Calculated properties

Crystal & Space group & System & Theory & Result \\
\hline
Ba2 Cu1 F1 O2 & R-3m & (0001) in-plane biaxial strain of +2% & RS-DDH & theoretical VBM–CBM gap 4.71 eV \\
Cu2 Hg1 Si2 Te8 Zn2 & P-4 & temperature: 600, bands: hse06, carriers: holes, doping: 19 & strained cells' levels (r2SCAN, without spin-orbit coupling) & hole deformation potential 1.5 eV \\
Ba1 Cl1 F1 Mn1 O4 P1 & P21/c & - & r2SCAN+U & m_e*[001] 0.47 mₑ; effective electron mass in the b direction 0.51 mₑ \\
Gd1 S3 Tl1 Zn1 & Cmcm & - & r2SCAN+rVV10 & minimum Zn–S interatomic distance 2.30 Å; minimum Gd–S interatomic distance 2.76 Å; minimum Tl–S interatomic distance 3.26 Å \\